Calculated properties

formula	symmetry	method	result
Rb2CaYbBi2	P-4m2	r²SCAN+rVV10	quadrupole coupling size (Ca) 1.38 MHz; highest NQR line (Ca) 0.296 MHz; field gradient Vzz (Bi) 10.2 ×10²¹ V/m²; field gradient's asymmetry (Bi) 0.03; quadrupole coupling size (Bi) 104 MHz; highest NQR line (Bi) 17.4 MHz
Sr2Mg3Ga2	C2/m	r2SCAN meta-GGA	quadrupole coupling size (Ga) 16.7 MHz; highest NQR line (Ga) 8.38 MHz